Calculated properties

formula	symmetry	method	CP (r²SCAN, T = 300 K) [J/(mol K)]
orthorhombic BaMg₂Ge₂O₇	Cmcm, #63	r2SCAN, quasi-harmonic to first order, at constant pressure, with the electrons' part, if any	222